First-principles data

| Compound | Space group | Method | Result |
|---|---|---|---|
| Y<sub>2</sub>Cu<sub>2</sub>Sn | Cmmm | DFT (r2SCAN) | interband ε2 (0.5 eV) 61; interband ε2 (0.75 eV) 46; interband ε2 (1 eV) 29; interband ε2 (1.25 eV) 19; interband ε2 (1.5 eV) 17; interband ε2 (2 eV) 12 |
| TiNbRu | Cmcm | DFT (r2SCAN) | interband ε2 (3 eV) 27; interband ε2 (5 eV) 14 |
| Y<sub>4</sub>RhIr<sub>2</sub> | R-3m | DFT (r2SCAN) | interband ε2 (3 eV) 8.9; interband ε2 (5 eV) 9.5 |
| SrYGa<sub>2</sub> | P4/mmm | DFT (r2SCAN) | interband ε2 (0.5 eV) 29; interband ε2 (0.75 eV) 19; interband ε2 (1 eV) 17; interband ε2 (1.25 eV) 28; interband ε2 (1.5 eV) 23; interband ε2 (2 eV) 24 |
| Zr<sub>2</sub>PtZn<sub>16</sub> | R3m | DFT (r2SCAN) | interband ε2 (0.5 eV) 81; interband ε2 (0.75 eV) 57; interband ε2 (1 eV) 37; interband ε2 (1.25 eV) 27; interband ε2 (1.5 eV) 24; interband ε2 (2 eV) 20 |
| Ir<sub>3</sub>PtGe<sub>4</sub> | Pm | DFT (r2SCAN) | interband ε2 (3 eV) 15; interband ε2 (5 eV) 12 |
| Ba<sub>2</sub>Sr<sub>4</sub>Bi<sub>3</sub>O<sub>2</sub> | I4/mmm | r²SCAN+rVV10 | interband ε2 (0.5 eV) 22; interband ε2 (0.75 eV) 5.4; interband ε2 (1 eV) 2.5; interband ε2 (1.25 eV) 1.3; interband ε2 (1.5 eV) 0.51; interband ε2 (2 eV) 0.57 |
| Ni<sub>12</sub>SnSb<sub>3</sub> | P4/mmm | DFT (r2SCAN) | interband ε2 (0.5 eV) 21; interband ε2 (0.75 eV) 24; interband ε2 (1 eV) 50; interband ε2 (1.25 eV) 55; interband ε2 (1.5 eV) 43; interband ε2 (2 eV) 18 |
| NbMn | Pm-3m | DFT (r2SCAN) | interband ε2 (3 eV) 30; interband ε2 (5 eV) 19 |
| Sr<sub>4</sub>Ag<sub>2</sub>Ga | R-3m | DFT (r2SCAN) | interband ε2 (0.5 eV) 40; interband ε2 (0.75 eV) 43; interband ε2 (1 eV) 44; interband ε2 (1.25 eV) 28; interband ε2 (1.5 eV) 18; interband ε2 (2 eV) 6.4 |
| Sc<sub>2</sub>CoZn<sub>3</sub> | R-3m | DFT (r2SCAN) | interband ε2 (3 eV) 11; interband ε2 (5 eV) 7.4 |
| YRhIrGe<sub>2</sub> | I-4m2 | DFT (r2SCAN) | interband ε2 (0.5 eV) 34; interband ε2 (0.75 eV) 34; interband ε2 (1 eV) 25; interband ε2 (1.25 eV) 22; interband ε2 (1.5 eV) 18; interband ε2 (2 eV) 15 |
| HfZrCSe | P-3m1 | DFT (r2SCAN) | interband ε2 (0.5 eV) 39; interband ε2 (0.75 eV) 32; interband ε2 (1 eV) 32; interband ε2 (1.25 eV) 28; interband ε2 (1.5 eV) 23; interband ε2 (2 eV) 12 |
| AgAl7 | R-3m | DFT (r2SCAN) | interband ε2 (0.5 eV) 210; interband ε2 (0.75 eV) 145; interband ε2 (1 eV) 88; interband ε2 (1.25 eV) 61; interband ε2 (1.5 eV) 40; interband ε2 (2 eV) 25 |
| Ti<sub>6</sub>GaSn | Pm-3 | DFT (r2SCAN) | interband ε2 (3 eV) 12; interband ε2 (5 eV) 8.1 |
| ordered YAuGe<sub>0.5</sub>Si<sub>0.5</sub> | P-6m2 | DFT (r2SCAN) | interband ε2 (3 eV) 8.7; interband ε2 (5 eV) 9.9 |
| MgRhSn<sub>2</sub> | Cmcm | DFT (r2SCAN) | interband ε2 (0.5 eV) 36; interband ε2 (0.75 eV) 24; interband ε2 (1 eV) 18; interband ε2 (1.25 eV) 23; interband ε2 (1.5 eV) 27; interband ε2 (2 eV) 23 |
| Ti2CrIr2PdAl2 | P-4m2 | DFT (r2SCAN) | interband ε2 (3 eV) 18; interband ε2 (5 eV) 12 |
| Gd<sub>2</sub>YN<sub>3</sub> | P-3m1 | DFT (r2SCAN) | interband ε2 (0.5 eV) 4.5; interband ε2 (0.75 eV) 5.4; interband ε2 (1 eV) 4.7; interband ε2 (1.25 eV) 4.9; interband ε2 (1.5 eV) 5.6; interband ε2 (2 eV) 5.4 |
| CaSc<sub>5</sub>Zn<sub>6</sub> | Immm | DFT (r2SCAN) | interband ε2 (0.5 eV) 40; interband ε2 (0.75 eV) 18; interband ε2 (1 eV) 12; interband ε2 (1.25 eV) 14; interband ε2 (1.5 eV) 15; interband ε2 (2 eV) 16 |
| BaMgPtGe<sub>2</sub> | I-4m2 | DFT (r2SCAN) | interband ε2 (0.5 eV) 43; interband ε2 (0.75 eV) 25; interband ε2 (1 eV) 14; interband ε2 (1.25 eV) 9.2; interband ε2 (1.5 eV) 7.8; interband ε2 (2 eV) 16 |
| Hf<sub>3</sub>Nb<sub>2</sub>Sn<sub>3</sub> | P6<sub>3</sub>/mcm | DFT (r2SCAN) | interband ε2 (3 eV) 14; interband ε2 (5 eV) 11 |
| Y<sub>3</sub>TaB<sub>7</sub> | Cmcm | DFT (r2SCAN) | interband ε2 (3 eV) 9.8; interband ε2 (5 eV) 8.3 |
| Sc4Ni2Ir | R-3m | DFT (r2SCAN) | interband ε2 (3 eV) 9.8; interband ε2 (5 eV) 9.3 |